Simulation summary

Q: What does HSE give for V3C2 (P4/mbm)?
A: The unit-cell volume (Z = 2) is 90.13 Å³.